Simulation summary

Q: What does r2SCAN with HSE06 band edges give for a F substitutional on O (F_O) in GeNb2O6 (Cc, #9) (4a site at (0.06, 0.08, 0.29)) (remark: further charges may be stable)?
A: The transition level above valence band (+1/0) is 2.26 eV.

Task: estimate the DFT-HSE06 result for F on O's site next to a vacancy of Hf in monoclinic HfO2 (P21/c) (remark: the host may rearrange around F_O–v_Hf(+2); a lower state of F_O–v_Hf(+2) may be missing; the host may rearrange around F_O–v_Hf(+1)).
Answer: transition level above valence band (+2/+1) 0.55 eV and transition level below conduction band (+2/+1) 5.14 eV

Task: estimate the DFT-r2SCAN result for Al on B's site next to B on N's site in h-BN (P63/mmc) (remark: Al_B–B_N(+3) may not be converged).
Answer: transition level above valence band (+3/+2) 0.21 eV

Task: estimate the r2SCAN with HSE06 band edges result for Cu in an interstitial position (Cu_i) in α-aluminum fluoride (R-3c, #167).
Answer: transition level above valence band (+2/+1) 2.83 eV, transition level below conduction band (+2/+1) 7.68 eV, transition level above valence band (+1/0) 8.91 eV, transition level below conduction band (+1/0) 1.60 eV, transition level above valence band (0/-1) 9.23 eV and transition level below conduction band (0/-1) 1.28 eV

Task: estimate the r2SCAN+rVV10 with HSE06 band edges result for a Sn substitutional on Bi (Sn_Bi) in thallium bismuth telluride (R-3m, #166).
Answer: transition level above valence band (0/-1) 0.00 eV and transition level below conduction band (0/-1) 0.67 eV

Q: What does r2SCAN with HSE06 band edges give for an O self-interstitial (O_i) in Mg6GeO8 (Fm-3m, #225)?
A: The transition level above valence band (-1/-2) is 5.51 eV.

Q: What does PBE0 give for a Si substitutional on Al paired with a B substitutional on Al (Si_Al–B_Al) in w-aluminum nitride?
A: The transition level above valence band (+2/+1) is 0.53 eV, the transition level above valence band (+1/0) is 5.34 eV and the transition level above valence band (0/-1) is 5.53 eV.

Task: estimate the DFT-HSE06 result for holes trapped by the film itself in amorphous La2Si2O7 (mean over sites) (remark: this method failed its lab check; a learned potential made the glass).
Answer: transition level above valence band (+2/+1) 1.79 eV, transition level below conduction band (+2/+1) 4.05 eV, transition level above valence band (+1/0) 1.02 eV, transition level below conduction band (+1/0) 4.81 eV, transition level above valence band (+2/0) 1.41 eV and transition level below conduction band (+2/0) 4.43 eV

Q: What does DFT-HSE06 give for Cd on Ga's site next to interstitial F in wurtzite GaN (P63mc) (remark: Cd_Ga–F_i can rearrange into a lower defect)?
A: The transition level above valence band (0/-1) is 0.95 eV, the transition level below conduction band (0/-1) is 2.25 eV, the transition level above valence band (-1/-2) is 1.20 eV and the transition level below conduction band (-1/-2) is 2.00 eV.

Q: What does DFT-HSE06 give for a Sm substitutional on Hg (Sm_Hg) in Cu2HgGeSeS3 (Cm, #8) (remark: 4f levels left out)?
A: The transition level above valence band (+1/0) is 0.94 eV and the transition level below conduction band (+1/0) is 0.00 eV.

Q: What does DFT-HSE06 give for F on O's site in Ba2InSbO6 (Fm-3m)?
A: The transition level above valence band (+1/0) is 2.62 eV and the transition level below conduction band (+1/0) is 0.00 eV.

Q: What does r2SCAN with HSE06 band edges give for a Si antisite on the Al site (Si_Al) in Al2Si2O7 (C2/c, #15)?
A: The transition level above valence band (+1/0) is 6.25 eV, the transition level below conduction band (+1/0) is 0.94 eV, the transition level above valence band (0/-1) is 6.38 eV, the transition level below conduction band (0/-1) is 0.81 eV, the transition level above valence band (-1/-2) is 6.42 eV and the transition level below conduction band (-1/-2) is 0.77 eV.

Q: What does r2SCAN with HSE06 band edges give for O on F's site in Na3Ag3W2O6F6 (R-3) (remark: further charges may be stable)?
A: The transition level above valence band (0/-1) is 1.28 eV and the transition level below conduction band (0/-1) is 2.74 eV.

Task: estimate the DFT-HSE06 result for Sb on Te's site in ScSiTe3 (P-31m).
Answer: transition level above valence band (+1/0) 0.17 eV, transition level below conduction band (+1/0) 1.07 eV, transition level above valence band (0/-1) 0.61 eV and transition level below conduction band (0/-1) 0.63 eV

Q: What does DFT-HSE06 give for a Nb substitutional on Zr (Nb_Zr) in c-zirconium(IV) nitride (I-43d, #220)?
A: The transition level above valence band (+1/0) is 1.56 eV and the transition level below conduction band (+1/0) is 0.00 eV.

Task: estimate the DFT-HSE06 result for W on As's site in As2O5 (P41212) (site 4a at 0.1 0.1 0) (remark: further charges may be stable).
Answer: transition level above valence band (+1/0) 3.06 eV and transition level below conduction band (+1/0) 0.63 eV